First-principles data

HSE06 run on RbSnCl3 (rubidium tin trichloride) (P2_1/m) finished: volume of the conventional unit cell = 353.2 Å³, number of formula units Z = 2, volume per atom = 35.32 Å³